DFT results

## Li<sub>4</sub>O(O<sub>2</sub>) in P-6m2
r²SCAN results
unit-cell volume: 55.79 Å³
number of atoms in the cell: 7

## Zn<sub>2</sub>Sn<sub>2</sub>Sb<sub>3</sub>P in C2
r²SCAN results
unit-cell volume: 464.7 Å³
number of formula units Z: 2
volume per atom: 29.04 Å³

## palladium ditelluride in P-3m1
r²SCAN results
unit-cell volume: 75.18 Å³
number of atoms in the cell: 3
volume per atom: 25.06 Å³

## Y<sub>2</sub>Au<sub>2</sub>In in P4/mbm
PET-OMAD-S (machine-learned potential) results
unit-cell volume (10 atoms): 226.7 Å³
volume per atom: 22.67 Å³

## Sr<sub>2</sub>LaNbO<sub>6</sub> in C2/m
HSE results
unit-cell volume: 301.7 Å³
number of formula units Z: 2

## BeZnSe<sub>2</sub> in R-3m
HSE results
unit-cell volume (hexagonal axes, 12 atoms): 200.8 Å³
volume per atom: 16.73 Å³

## chalcopyrite copper aluminum diselenide
GGA-PBEsol results
unit-cell volume: 340.4 Å³
number of formula units Z: 4
volume per atom: 21.27 Å³

## CuScS<sub>2</sub> in I-42d
BEEF-vdW results
unit-cell volume (16 atoms): 346.5 Å³
volume per atom: 21.65 Å³

## Ru<sub>2</sub>Al<sub>3</sub> in I4/mmm
GGA-PBE results
unit-cell volume: 138.5 Å³
number of atoms in the cell: 10

## HfMoCN in P3m1
GGA-PBE results
unit-cell volume: 45.01 Å³
number of formula units Z: 1

## BaFe<sub>2</sub>P<sub>2</sub> in I4/mmm
GGA-PBEsol results
unit-cell volume (Z = 2): 171.6 Å³

## Ge<sub>8</sub>SSe<sub>3</sub>Te<sub>4</sub> in C2/m
GGA-PBEsol results
unit-cell volume: 743.1 Å³
number of atoms in the cell: 32
volume per atom: 23.22 Å³